Ba3Ca2Si2N6 [C2/c], C on N's site, site 8f at 0.21 0.09 0.45 / r2SCAN with HSE06 band edges / zero-phonon line energy E_ZPL for capture of an electron by the defect with charge 0 1.33 eV / relaxation energy for electron capture in charge state 0 0.49 eV / mean energy of the phonons coupled to electron capture by a center of charge 0 67 meV / lower limit of the Huang-Rhys parameter for electron capture at q = 0 7.3 / classical nonradiative multiphonon (NMP) barrier for electron capture in charge state 0 0.35 eV / luminescence band maximum for radiative capture of an electron by the defect with charge 0 0.83 eV
AuGaO2 [R-3m], at 300 K / r²SCAN / κ_L,a 20 W/mK / κ_lat (b axis) 20 W/mK / c-axis lattice thermal conductivity 28 W/mK
CsKF2 [R-3m], on the lattice of RbKF2 / CAM-B3LYP / calculated E_g (direct) 11.30 eV
D023 MgAg3 / r²SCAN / Ag 4d partial density of states at the Fermi level per eV per Ag atom 0.029
orthorhombic calcium zinc selenide (CaZnSe2) [Pmn21, no. 31], (101) surface / r2SCAN+rVV10 / surface energy σ 0.6 J m⁻²
rhombohedral sodium manganese neptunium selenide (Na4MnNp3Se8) [R-3m, no. 166], 237Np Mössbauer spectroscopy / r2SCAN+rVV10 / chemical isomer shift of neptunium with respect to NpAl2 13 mm/s
tetragonal Fe-Rh-Al compound FeRhAl2 [P4/mmm, no. 123] / HSE06 / frequency of the lowest Γ-point optical mode (negative values denote imaginary frequencies) 167.4 cm-1
monoclinic cerium copper magnesium sulfide (CeCuMgS3) [P21/m, no. 11] / r²SCAN / atomic volume 20 Å³ per atom
orthorhombic Mn-Fe compound MnFe3 [Pmma, no. 51], +1.5% [100] uniaxial strain / PET-OMat-S (machine-learned potential) / atomic volume 11 Å³ per atom
monoclinic niobium iridium telluride (NbIr2Te6) [C2/m, no. 12] / r2SCAN+rVV10 / density of states at the Fermi energy including spin-orbit interaction 0.47 per eV per atom
ScNi5 [F-43m] / r²SCAN / G 87 GPa / Young's modulus E 224 GPa
tetragonal europium americium vanadium oxide (EuAm3V4O16) [P-4m2, no. 115] / r²SCAN / E above hull 4 meV/atom / E_coh 6.05 eV per atom / crystallographic density D_x 6.55 g/cm3 / formation energy with SOC -3.036 eV per atom
monoclinic nickel platinum silicide (NiPt3Si4) [P21/m, no. 11] / r²SCAN / calculated energy band gap 0.0 eV
α-AuSe [C2/m] / r2SCAN+rVV10 / 44 component of the elastic stiffness tensor in Voigt notation 3.4 GPa / 55 component of the elastic stiffness tensor in Voigt notation 5.6 GPa / 66 component of the elastic stiffness tensor in Voigt notation 40.9 GPa / 15 component of the elastic stiffness tensor in Voigt notation 1.6 GPa / 25 component of the elastic stiffness tensor in Voigt notation 1.0 GPa / 35 component of the elastic stiffness tensor in Voigt notation -1.8 GPa
Mn2CrO5 [P2/c] / r2SCAN+U / average volume of manganese atoms by Bader partitioning 7.4 Å^3 / average volume of chromium atoms by Bader partitioning 7.7 Å^3 / average volume of oxygen atoms by Bader partitioning 11.5 Å^3
Al4AsP3 [P63mc], Si on P's site / r2SCAN, against HSE06's band edges / depth of the donor charge transition level from the CBM 2.29 eV / acceptor energy level E_A measured from the top of the valence band 0.67 eV / deepest defect transition level, from the nearer of the VBM and CBM 0.67 eV / acceptor PL peak energy 1.58 eV / defect capture barrier E_b (classical) 3.03 eV
monoclinic As2O5 [C2/c, no. 15] / HSE06 / calculated energy band gap 3.9 eV
Mg(NH3)2Cl2 [C2/m], Mn on Mg's site, in equilibrium with the phases into which the crystal would decompose / r2SCAN+rVV10 with HSE06 band edges (remark: The perfect crystal gains by a distortion that a defect or a carrier set off in another calculation, so it is probably unstable at 0 K, and these numbers are for the undistorted form) / ΔE_f(q = +2) with the Fermi energy at the VBM -2.09 eV / ΔE_f(q = +1) with the Fermi energy at the VBM -1.92 eV / ΔE_f(q = -1) with the Fermi energy at the VBM 6.67 eV
tetragonal Sm-Co-Ga compound SmCoGa5 [P4/mmm, no. 123] / r²SCAN / ρλ along the worst axis 28.9 ×10⁻¹⁶ Ω m²
trigonal Ta10Ge6C [P-31m, no. 162] / r²SCAN / bulk modulus B 219 GPa
BaYCo4P4 [P4/mmm] / r²SCAN / real part of the dielectric function at 633 nm 1.6 / ε″(633 nm) 12
orthorhombic Sc5SbS4 [Immm, no. 71] / r²SCAN / bulk modulus B 95 GPa
orthorhombic scandium silicide (ScSi3) [Cmcm, no. 63] / r²SCAN / mean energy for a set of vacant lattice sites 1.71 eV
Hf3Zr2S9Te, two-dimensional crystal / optB88-vdW (remark: doubtful) / electron affinity 5.3 eV
tetragonal calcium cadmium uranium fluoride (CaCdUF8) [I-4m2, no. 119] / r2SCAN+U / atomic volume 15 Å³ per atom
V2BC [Cmcm] / r²SCAN / V_zz at the B nucleus 0.34 ×10²¹ V/m² / asymmetry parameter η of the B EFG tensor 0.55 / absolute value of the nuclear quadrupole coupling constant of boron 0.329 MHz / highest zero-field quadrupole resonance frequency of the B nuclei 0.173 MHz / V_zz at the C nucleus -1.32 ×10²¹ V/m² / asymmetry parameter η of the C EFG tensor 0.04
tetragonal Y-In compound Y3In [I4/mmm, no. 139] / r²SCAN / reflectivity for light of wavelength 450 nm 46 % / reflectivity for light of wavelength 550 nm 59 % / reflectivity for light of wavelength 633 nm 61 % / reflectivity for light of wavelength 650 nm 61 %
tetragonal V-Pd compound VPd8 [I4/mmm, no. 139] / r2SCAN with spin–orbit coupling / magneto-crystalline anisotropy energy density K_MCA 0.12 MJ/m³ / MCA energy 0.099 meV per magnetic atom
tetragonal platinum tin oxide (PtSnO4) [I41md, no. 109], positive charge carriers (holes) / r2SCAN with spin–orbit coupling (remark: The undoped crystal's own electrons and holes change the coefficient by 10 μV/K or more up to 10¹⁸ per cm³ at 900 K, and the second set's often at heavier doping and lower temperature too. Those values hang on the gap, and on giving electrons and holes the same relaxation time. r2SCAN usually makes a gap too narrow. HSE06 gives these bands a gap of 2.63 eV) / peak relaxation-time-normalized power factor at 300 K 14 ×10¹⁰ W/(m K² s) / peak relaxation-time-normalized power factor at 600 K 19 ×10¹⁰ W/(m K² s) / peak relaxation-time-normalized power factor at 900 K 20 ×10¹⁰ W/(m K² s)
orthorhombic Hg4Te3Se [Pmn21, no. 31] / r2SCAN+rVV10 / magnetic moment per atom 0.0 Bohr magnetons per atom
tetragonal Bi2O2S [I4/mmm, no. 139], positive charge carriers (holes) / r2SCAN with spin–orbit coupling (remark: The undoped crystal's own electrons and holes change the coefficient by 10 μV/K or more up to 10¹⁹ per cm³ at 900 K, and the second set's often at heavier doping and lower temperature too. Those values hang on the gap, and on giving electrons and holes the same relaxation time. r2SCAN usually makes a gap too narrow. HSE06 gives these bands a gap of 1.27 eV) / peak relaxation-time-normalized power factor at 300 K 130 ×10¹⁰ W/(m K² s) / peak relaxation-time-normalized power factor at 600 K 180 ×10¹⁰ W/(m K² s) / peak relaxation-time-normalized power factor at 900 K 200 ×10¹⁰ W/(m K² s)
Li4PdIrO6 [C2] / HSE06 / calculated lowest direct bandgap 1.52 eV